orthorhombic Ta2IrB2 (Immm, orthorhombic) / r²SCAN / principal component of the electric field gradient at the tantalum site -4.84 ×10²¹ V/m² / Ta quadrupolar coupling constant CQ (absolute value) 371 MHz / highest ν_NQR(Ta) 78.2 MHz / principal component of the electric field gradient at the boron site -0.34 ×10²¹ V/m²
monoclinic CdReO4Cl (C2/m, monoclinic) / r²SCAN / principal component of the electric field gradient at the chlorine site -10.2 ×10²¹ V/m² / EFG asymmetry (Cl) 0.31 / Cl quadrupolar coupling constant CQ (absolute value) 20.2 MHz / highest ν_NQR(Cl) 10.2 MHz
tetragonal KBa2CeF8 (I-4m2, tetragonal) / r2SCAN+U / principal component of the electric field gradient at the potassium site -0.77 ×10²¹ V/m² / EFG asymmetry (K) 0.15 / K quadrupolar coupling constant CQ (absolute value) 1.12 MHz / highest ν_NQR(K) 0.563 MHz / principal component of the electric field gradient at the fluorine site 1.80 ×10²¹ V/m² / EFG asymmetry (F) 0.39
orthorhombic Nb3Ni3Rh2 (Pmmm, orthorhombic) / r²SCAN / principal component of the electric field gradient at the rhodium site -5.28 ×10²¹ V/m² / EFG asymmetry (Rh) 0.48
Sr6IrSb2 (P-62m) / r2SCAN+rVV10 / principal component of the electric field gradient at the antimony site 0.63 ×10²¹ V/m² / EFG asymmetry (Sb) 0.00 / Sb quadrupolar coupling constant CQ (absolute value) 8.29 MHz / highest ν_NQR(Sb) 2.49 MHz
trigonal Ba6RhPtAg (P-31c, trigonal) / r²SCAN / principal component of the electric field gradient at the silver site -0.74 ×10²¹ V/m² / EFG asymmetry (Ag) 0.00
tetragonal ZrAl2Ge (I4/mmm, tetragonal) / r²SCAN / principal component of the electric field gradient at the zirconium site -4.53 ×10²¹ V/m² / EFG asymmetry (Zr) 0.00 / Zr quadrupolar coupling constant CQ (absolute value) 19.3 MHz / highest ν_NQR(Zr) 5.79 MHz / principal component of the electric field gradient at the aluminum site 0.41 ×10²¹ V/m² / EFG asymmetry (Al) 0.00
tetragonal Ca2InBiN (P4/mmm, tetragonal) / r²SCAN / principal component of the electric field gradient at the nitrogen site 8.49 ×10²¹ V/m² / EFG asymmetry (N) 0.00 / N quadrupolar coupling constant CQ (absolute value) 4.20 MHz / highest ν_NQR(N) 3.15 MHz